Within hybrid DFT (HSE06), BeSiAs2 (Amm2) is found to have a cell volume V (Z = 8) of 603.3 Å³. Tc (Fm-3m) was studied in DFT (PBEsol), where its cell volume V equals 56.15 Å³ and its number of atoms in the cell equals 4. Pd2PtB (Pnma) was studied in DFT (r2SCAN), where its cell volume V equals 205.8 Å³ and its number of formula units Z equals 4. Hg4SSe3 (P-4m2) was studied in DFT (PBEsol), where its cell volume V (8 atoms) equals 224.9 Å³. Within DFT (r2SCAN), Ca2MnNi2 (C2/m) is found to have a cell volume V of 393.8 Å³, a number of atoms in the cell of 20 and a volume per atom of 19.69 Å³. TiFe3Co2 (Cmmm) was studied in DFT (PBE) (remark: doubtful), where its cell volume V (12 atoms) equals 143.8 Å³. Within DFT (r2SCAN), Ba3Sc4O9 (R-3m) is found to have a cell volume V (hexagonal axes, 48 atoms) of 691.2 Å³. Within DFT (PBEsol), InAl3BN5 (Cm) is found to have a cell volume V of 205.3 Å³ and a number of formula units Z of 2. K2CuCoH6 (P-3m1) was studied in DFT (r2SCAN), where its cell volume V equals 125.4 Å³, its number of atoms in the cell equals 10 and its volume per atom equals 12.54 Å³. CaB2C6 (Amm2) was studied in DFT (r2SCAN), where its cell volume V equals 206.1 Å³ and its number of formula units Z equals 2. Within DFT (r2SCAN), V2RuSi (Ama2) is found to have a cell volume V (16 atoms) of 203.8 Å³. Within HSEsol, Cs2PdBr5 (I4mm) is found to have a cell volume V of 592.8 Å³ and a number of formula units Z of 2. Within DFT (PBEsol), tetragonal TiH2 is found to have a cell volume V of 41.75 Å³ and a number of formula units Z of 2. YMn6Ga2Sn4 (P6/mmm) was studied in DFT (r2SCAN), where its cell volume V equals 241.2 Å³ and its number of formula units Z equals 1. InAl3P2Sb2 (Amm2) was studied in DFT (PBEsol), where its cell volume V equals 412.1 Å³ and its number of atoms in the cell equals 16. Within DFT (r2SCAN), Hf2BiSb3 (Fmm2) is found to have a cell volume V of 585.5 Å³ and a number of atoms in the cell of 24.